1. cuprous bromide-IV: rev-vdW-DF2 net magnetic moment 0.00 μB/formula unit
2. GdErV2O8 (space group I-4m2): DFT (r2SCAN) (remark: another spin order may be lower) net magnetic moment 10.00 μB/formula unit
3. LiCo3C (space group Pm-3m): DFT-PBEsol net magnetic moment 1.97 μB/formula unit
4. Cu2CdGeTe3S (space group Cm): HSE06+D3 net magnetic moment 0.00 μB/formula unit
5. YMn2Ge2 (space group I4/mmm): DFT (r2SCAN) net magnetic moment 0.00 μB/formula unit
6. Mn3GeC (space group I4/mcm): DFT-PBEsol (remark: doubtful) net magnetic moment 0.89 μB/formula unit
7. Be49C17N10 (space group F-43m): r²SCANh net magnetic moment 0.00 μB/formula unit
8. CsTlFe2Br8 (space group P-1): r²SCAN+U+rVV10 net magnetic moment 0.00 μB/formula unit
9. CrMnSb2O8 (space group Cmmm): DFT (LDA) (remark: other calculations of this phase find no net moment) net magnetic moment 6.71 μB/formula unit
10. Sc7Sn3N2 (space group Cmmm): DFT (r2SCAN) net magnetic moment 0.81 μB/formula unit
11. KCo2O4 (space group P2_1/m): r²SCAN+U net magnetic moment 0.00 μB/formula unit
12. AuSbO2 (space group C2/c): r²SCAN+rVV10 net magnetic moment 0.00 μB/formula unit
13. Ir3Fe3Cu2 (space group Cmmm): DFT-PBEsol (remark: another spin order may be lower) net magnetic moment 8.88 μB/formula unit
14. RuRhNi2 (space group P3m1): DFT-PBEsol net magnetic moment 0.27 μB/formula unit
15. Cu4MnSe4 (space group I-42m): DFT (r2SCAN) net magnetic moment 3.20 μB/formula unit
16. Na2ZnO2 (space group P2_1/c): hybrid DFT (HSE06) net magnetic moment 0.00 μB/formula unit